| Compound | Symmetry | Method | Result |
|---|---|---|---|
| MoSi2-type Hf$_{2}$Cu | - | LDA | unit cell volume 104.7 Å³; number of formula units Z 2; volume per atom 17.45 Å³ |
| RbCa2TaO5 | Immm | HSE06 | cell volume V 263.6 Å³; number of atoms in the cell 18 |